Computed values

Within r2SCAN, the Sc-Ag-Ga compound Sc8AgGa2 (C2/m, No. 12) is found to have a rigidity modulus of 28.3 GPa, a Young's modulus of 74.3 GPa, a Poisson's ratio of 0.31, a mass per unit volume of 4.14 g cm⁻³, a bulk modulus of elasticity of 65.0 GPa and a universal anisotropy index A^U of 1.7. Ti4Cr (I4/m) (+1.5% biaxial strain in the (001) plane) was studied in BLYP, where its average DOS within approximately ±0.2 eV of the Fermi level equals 1.460 states/eV per atom, its strain energy equals 4.290 meV per atom and its average in-plane stress (tensile positive) equals 2.726 GPa. the rubidium ruthenium fluoride RbRuF4 (Amm2, No. 38) was studied in r2SCAN, where its E_form equals -2.29 eV/atom. Within r2SCAN, the V-Fe-Ru compound V5FeRu6 (Cmmm, No. 65) is found to have a magnetization M of 0.11 μ_B/atom. the bismuth rhenium oxide Bi3ReO8 (I213, No. 199) was studied in r2SCAN, where its energy offset between the first and second valence bands equals 0.08 eV. SbTeCl (P3m1) was studied in r²SCAN+rVV10, where its lattice strain on going from bulk to free-standing monolayer equals 0.0 %, its d_interlayer (bulk) equals 6.27 angstrom and its minimum interatomic separation between neighbouring layers equals 3.74 angstrom. Within r²SCAN+U, TbCrTeO6 (P-31c) is found to have a Pugh's ductility index (B/G) of 2.05, a P-wave velocity V_P of 6.46 km/s, a transverse sound velocity of 3.51 km/s, an average speed of sound of 3.92 km/s, a θ_Debye of 505 K and a minimum lattice contribution to the thermal conductivity of 1.4 W/m·K. Fm-3m Ca(111) deposited on P63/mmc Ti2AlN(0001) was studied in r²SCAN+rVV10, where its work of separation equals 2.29 J m-2, its d_min (film–substrate) equals 3.01 angstrom and its ΔΦ (Ca relative to Ti2AlN) equals -1.75 eV. Within r²SCAN+rVV10, the rubidium sodium magnesium phosphide RbNaMg2P2 (P4mm, No. 99) is found to have an average volume per atom of 24.7 Å3/atom. Within r²SCAN shifted to the HSE06 gap with spin–orbit coupling, the Cs-Rb-Au compound Cs2RbAu3 (P4/mmm, No. 123) is found to have a calculated blueshift of the absorption onset from the bandgap of 0.73 eV, a direct absorption onset at α = 10 μm⁻¹ of 2.13 eV, a direct absorption coefficient at 589 nm of 9.2 per μm and an ideal solar cell efficiency for a 0.5 μm thick absorber with direct absorption only of 13.7 %. K2B4O5(OH)4 (Pbcn, No. 60) was studied in r2SCAN, where its calculated band gap equals 5.86 eV. Within r²SCAN+rVV10, the thallium strontium neptunium selenide Tl2SrNpSe4 (P2/m, No. 10) is found to have a V_zz(Sr) of 2.66 ×10²¹ V/m², an EFG asymmetry parameter η at the Sr site of 0.78, an unsigned quadrupole coupling constant (QCC) of Sr of 19.6 MHz and a frequency of the uppermost Sr NQR line of 3.10 MHz.